Calculated properties

1. B1 CsF, conduction electrons: HSE06 + SOC max. power factor/τ (Seebeck magnitude ≥ 100 μV/K, T = 300 K) 2.7 ×10¹⁰ W/(m K² s), max. power factor/τ (Seebeck magnitude ≥ 100 μV/K, T = 600 K) 28 ×10¹⁰ W/(m K² s)
2. Sr2ZnS3 (Pnma), conduction electrons: HSE06 + SOC max. power factor/τ (Seebeck magnitude ≥ 100 μV/K, T = 900 K) 19 ×10¹⁰ W/(m K² s)